formula  symmetry  case  method  result
Pd₈GaSn₂  Immm  -  DFT-r2SCAN  volume-normalized absorption cross section of a small nanosphere in water (400–700 nm) 23 μm²/μm³; volume-normalized absorption cross section of a small nanosphere in water (700–1350 nm) 5.4 μm²/μm³
Hf₂MnSi₂  P4/mbm  -  DFT-r2SCAN  worst-axis ρ0λ 27.6 ×10⁻¹⁶ Ω m²; spin polarization P of the electric current -14 %
Na5NpS5  C2/m  -  DFT-r2SCAN  net spin moment 0.0 μ_B/atom
SrCa4(PO4)3F  P63  -  r²SCAN shifted to the HSE06 gap  long-wavelength index of refraction 1.65; ion-clamped dielectric constant 2.72; refractive index at 589 nm 1.66; optical birefringence (λ → ∞) 0.002; 589 nm birefringence 0.002; Abbe number Vd 75
Co4AlB  I422  spins parallel  DFT-PBEsol  lattice constant a 5.232 angstrom; unit-cell edge length c 4.352 angstrom; ρ_calc 7.626 g/cc; average nearest-neighbor distance ⟨dNN⟩ 2.230 angstrom
P-3m1 HfSe2(0001) on I41/amd TiO2(101)  -  -  r²SCAN+rVV10  ideal work of separation 0.265 J m-2; minimum distance across the interface d_min 2.86 angstrom; potential step due to the interface dipole -0.130 eV
BaNi₉P₅(10-10) surface  P6₃/mmc  outermost layer half a layer of Ba, subsurface 2 Ni  DFT-r2SCAN  outward shift δz of outer Ba atoms with respect to mid-slab -0.12 angstrom
KLiZrS₃  P2₁/m  -  DFT-r2SCAN  Li–S nearest-neighbor distance 2.35 angstrom; Zr–S nearest-neighbor distance 2.48 angstrom; K–S nearest-neighbor distance 3.22 angstrom